Simulation summary

r2SCAN+rVV10 predicts that ordered Mg0.75Zn0.25Se (P-43m, no. 215) has a direction-averaged coefficient of linear thermal expansion (CLTE) at 300 K of 6.0 ppm/°C, a mean α_L (300–1000 K) of 6.7 ppm/°C, an α_L (full QHA, 300 K) of 6.1 ppm/°C, an average Gruneisen parameter at 300 K of 0.63, a thermal pressure slope α_V·K_T at 300 K of 0.96 MPa/K and a relative volume increase due to zero-point motion of 0.47 % of volume.